Computed values

formula, space group, method, remark, result
CeCuAl, P-62m, rMS-RPBEl, doubtful, volume of the conventional unit cell 177.1 Å³; number of formula units Z 3; volume per atom 19.68 Å³
orthorhombic PdS2, Pbca, rev-vdW-DF2, -, unit cell volume 229.8 Å³; number of formula units Z 4; volume per atom 19.15 Å³